Within DFT-PBEsol, ScTi2NiO6 in R3, rhombohedral is found to have a unit cell volume (hexagonal axes) of 312.3 Å³ and a number of atoms in the cell of 30.
Within EAM (force field), Zr3Ta2 in P3m1 (remark: doubtful: it relaxed to a cell whose proportions differ from the given one's by over 8%) is found to have a unit cell volume (10 atoms) of 211.1 Å³ and a volume per atom of 21.11 Å³.
Within DFT (r2SCAN), Ni3N in P6322 is found to have a unit cell volume of 76.79 Å³ and a number of atoms in the cell of 8.
Within PET-OMAD-S (machine-learned potential), Ti2TaSiGe5 in C2, monoclinic is found to have a unit cell volume of 275.4 Å³, a number of atoms in the cell of 18 and a volume per atom of 15.30 Å³.
Within DFT (r2SCAN), wurtzite magnesium telluride is found to have a unit cell volume of 135.2 Å³ and a number of formula units Z of 2.
Within SevenNet-0 (machine-learned potential), ScGaTa2O8 in Cm, monoclinic is found to have a unit cell volume of 315.0 Å³, a number of atoms in the cell of 24 and a volume per atom of 13.12 Å³.
Pt6ZnGa8 in R-3, rhombohedral was studied in DFT (r2SCAN), where its unit cell volume (hexagonal axes) equals 732.1 Å³, its number of atoms in the cell equals 45 and its volume per atom equals 16.27 Å³.
Fr2NiH3F in Fmm2, orthorhombic was studied in PET-MAD-S 1.6 (machine-learned potential), where its unit cell volume (Z = 4) equals 706.1 Å³.
YRhInGa4 in P4/mmm, tetragonal was studied in DFT (r2SCAN), where its unit cell volume (7 atoms) equals 132.2 Å³ and its volume per atom equals 18.88 Å³.
Co3Ni2Pd in C2/m was studied in DFT (r2SCAN), where its unit cell volume equals 275.0 Å³ and its number of atoms in the cell equals 24.
Within hybrid DFT (HSE06), V2Si4O11 in P-1, triclinic is found to have a unit cell volume (Z = 2) of 398.8 Å³ and a volume per atom of 11.73 Å³.
BaReOs3Si4 in Pm, monoclinic was studied in DFT (r2SCAN), where its unit cell volume equals 315.4 Å³, its number of atoms in the cell equals 18 and its volume per atom equals 17.52 Å³.
Within HSE06+D3, RbAgCdTe2 in I-4m2, tetragonal is found to have a unit cell volume of 300.3 Å³, a number of formula units Z of 2 and a volume per atom of 30.03 Å³.
Nb2SeS3Br4 in Cm, monoclinic was studied in MACE-MPA-0+D3(BJ) (machine-learned potential), where its unit cell volume equals 474.7 Å³, its number of atoms in the cell equals 20 and its volume per atom equals 23.74 Å³.
GeSi7C8 in F-43m was studied in PET-OMAD-S (machine-learned potential), where its unit cell volume equals 674.0 Å³ and its number of atoms in the cell equals 64.
Within DFT (r2SCAN), InTaS2 in P-6m2 is found to have a unit cell volume of 83.68 Å³ and a number of formula units Z of 1.
lonsdaleite silicon was studied in DFT-PBE, where its unit cell volume (4 atoms) equals 82.01 Å³.
CeYO2I2 in P4mm, tetragonal was studied in r²SCAN+rVV10, where its unit cell volume equals 147.9 Å³, its number of formula units Z equals 1 and its volume per atom equals 24.65 Å³.
Within DFT (r2SCAN), Li2AuBi in F-43m, cubic is found to have a unit cell volume of 307.1 Å³ and a number of formula units Z of 4.
Within DFT-PBEsol, La2MnPd3P4 in P-4m2, tetragonal (remark: not the ground state) is found to have a unit cell volume (Z = 1) of 172.8 Å³.
MnPdPt2O6 in P2/m, monoclinic was studied in r²SCAN+U, where its unit cell volume equals 113.6 Å³ and its number of formula units Z equals 1.
Li2TaNbO6 in R3, rhombohedral was studied in DFT-PBE, where its unit cell volume (hexagonal axes) equals 325.7 Å³ and its number of formula units Z equals 3.
Within DFT (r2SCAN), Sr5Mn5O13 in P4/m, tetragonal (remark: not the ground state) is found to have a unit cell volume of 283.5 Å³, a number of formula units Z of 1 and a volume per atom of 12.32 Å³.
Within PET-OMat-S (machine-learned potential), EuZn2Ge2 in P4/nmm, tetragonal is found to have a unit cell volume of 201.4 Å³ and a number of formula units Z of 2.
Within DFT (r2SCAN), CaMgSi2P4 in I-4, tetragonal is found to have a unit cell volume (Z = 2) of 338.8 Å³.
Within r²SCAN+rVV10, NbAl in Cmmm, orthorhombic is found to have a unit cell volume of 66.33 Å³ and a number of atoms in the cell of 4.
Within DFT (r2SCAN), Cs2Pd3Tl3Pb2 in R-3m, rhombohedral is found to have a unit cell volume (hexagonal axes, 30 atoms) of 933.9 Å³.
barium hydride (BaH2) in Fm-3m, cubic was studied in PET-OMat-S (machine-learned potential), where its unit cell volume equals 255.9 Å³ and its number of atoms in the cell equals 12.
Pb2HfO4 in Fmm2, orthorhombic was studied in DFT (LDA), where its unit cell volume (Z = 4) equals 424.5 Å³ and its volume per atom equals 15.16 Å³.
Eu9MgB20O41S2 in P63/m was studied in r²SCAN, at 300 K with vibrations, where its unit cell volume (146 atoms) equals 1501 Å³.
Within DFT (r2SCAN), NaAgBr6 in R-3, rhombohedral is found to have a unit cell volume (hexagonal axes) of 707.6 Å³ and a number of formula units Z of 3.
Within PET-OMat-S (machine-learned potential), Cs2AgAuCl6 in Fm-3m is found to have a unit cell volume (40 atoms) of 1134 Å³.